DFT results

chalcopyrite silver gallium ditelluride (uniaxial [110] strain of -2.25%) was studied in MACE-MPA-0 (machine-learned potential), where its lowest zone-center optical phonon frequency (negative if imaginary) equals 33.44 1/cm. NaCu2NbS4 in Ama2 was studied in r2SCAN, where its Nb quadrupolar coupling magnitude equals 31.2 MHz and its max. NQR freq. (Nb) equals 5.18 MHz. Within r²SCAN+rVV10, Ba7Ga4As9 in Pmmn is found to have a Ba 5p orbital occupancy per atom of 6.0, an EF-referenced center of mass of the occupied Ba 5p partial DOS of -13.46 eV, a Ga 4s orbital occupancy per atom of 1.1, an EF-referenced center of mass of the occupied Ga 4s partial DOS of -7.10 eV, a Ga 4p orbital occupancy per atom of 2.0 and an As 4s orbital occupancy per atom of 1.7. Within r2SCAN, ZrTiPt in Imma is found to have a Zr 4d projected DOS at the Fermi level (states/eV per Zr atom) of 0.84, a Ti 3d projected DOS at the Fermi level (states/eV per Ti atom) of 0.72 and a Pt 5d projected DOS at the Fermi level (states/eV per Pt atom) of 0.19. Sn on Ga's site in ZnGa2SiAs4 in I-42m was studied in r²SCAN with HSE06 band edges, where its (0/+) defect level above the top of the valence band equals 1.66 eV and its (0/+) defect level below the bottom of the conduction band equals 0.02 eV. magnesium telluride (MgTe) in Fm-3m was studied in HSEsol, where its ΔHf equals -1.0 eV atom⁻¹. Measurements on MgTe (wurtzite, P63mc) find a formation enthalpy of -209.3 kJ/mol (298 K). CsMgPuTe3 in Cmcm was studied in r²SCAN+rVV10, where its net spin moment equals 0.8 μB per atom. Within r2SCAN, Y4SeS3 in P63/mmc is found to have an avg. Bader charge (Y) of 1.71 e, an avg. Bader charge (Se) of -1.53 e and an avg. Bader charge (S) of -1.76 e. RbPaOCl4 in C2/m was studied in r²SCAN+rVV10, where its theoretical minimum vertical band gap in the presence of SOC equals 3.00 eV. Ti5Zn2Sn in I4/mmm was studied in r2SCAN, where its interband ε2 at 3 eV equals 14 and its interband ε2 at 5 eV equals 7.6. Within r²SCAN with HSE06 band edges, P on Se's site in CuAuSe4 in P21/m (site 2e at 0.57 0.25 0.63, in the growth that favours it most) is found to have a defect formation energy at the valence band maximum (q = +1) of 1.09 eV, a defect formation energy at the valence band maximum (q = 0) of 1.19 eV and a defect formation energy at the valence band maximum (q = -1) of 1.33 eV. Within r2SCAN, the (010) surface of Mn2SnS4 in Cmmm (ending in Mn2S2 over SnS2 and, on the other side, ending in SnS2 over Mn2S2) is found to have a γ_avg of 0.42 J/m^2 and an average of the principal surface stresses (mean of both faces, tension positive) of 1.2 N/m. gamma-manganese(III) oxide hydroxide was studied in r²SCAN+U, where its Mn 3d orbital occupancy per atom equals 4.9, its DOS-weighted average of E − E_VBM over occupied Mn 3d states equals -3.55 eV, its O 2p orbital occupancy per atom equals 5.1, its DOS-weighted average of E − E_VBM over occupied O 2p states equals -3.85 eV, its H 1s orbital occupancy per atom equals 0.3 and its DOS-weighted average of E − E_VBM over occupied H 1s states equals -7.09 eV. Within r²SCAN+U, AgMg3Fe2O4(BO3)2 in Pbam is found to have a net spin moment of 0.0 μB per atom. LuCo2BGe in I4mm was studied in PBEsol, where its volume per atom equals 13 Å^3/atom. amorphous ZnHfSnOx (Zn:Hf:Sn = 74:15:11) was studied in r²SCAN+rVV10 (remark: a learned potential made the glass), where its dens. equals 6.60 g/cc. Within r2SCAN, the (001) facet of Ca3Ga4Ge2 in C2/m (Ga termination above Ca) is found to have a specific surface energy of 0.7 J/m^2. tantalum(II) oxide (TaO) in R-3m (external pressure of 8 GPa) was studied in vdW-DF3-opt1, where its lowest zone-center optical phonon frequency (negative if imaginary) equals 213.5 1/cm. DyFe3(BO3)4 in P3121 was studied in r²SCAN+U (remark: 4f levels left out), where its E_hull equals 19 meV/atom, its mass per unit volume equals 4.74 g/cc and its total moment (4f moments not included) equals 0.00 μB per formula unit. Within r²SCAN+rVV10, BaZrAs2 in R-3m is found to have a real permittivity ε′ at 633 nm of 3.5 and an ε2 at 633 nm of 12. Sc4Np4O11 in Pm was studied in r²SCAN shifted to the HSE06 gap, where its n at 589 nm along the indicatrix axis 21° from the crystallographic c axis equals 2.58, its refractive index for 589 nm light polarised at an angle of 23° to the a-axis equals 2.58 and its index of refraction at 589 nm for light polarized almost perpendicular to the ac-plane equals 2.99. Within r2SCAN, Sc2NiSi3 in P21/m is found to have a volume per atom of 15 Å^3/atom. Within HISS, K3Nb2AsSe11 in Cc (at the r2SCAN+rVV10 geometry) is found to have a theoretical direct gap Eg^dir of 2.30 eV. Within r²SCAN + SOC, n-type carriers in TmMoO4Cl in C2/m is found to have a Seebeck coefficient S at T = 600 K and doping concentration 1e+18 cm⁻³ of -636 uV/K, a Seebeck coefficient S at T = 600 K and doping concentration 1e+19 cm⁻³ of -439 uV/K, a Seebeck coefficient S at T = 600 K and doping concentration 1e+20 cm⁻³ of -245 uV/K and a Seebeck coefficient S at T = 600 K and doping concentration 1e+21 cm⁻³ of -84 uV/K.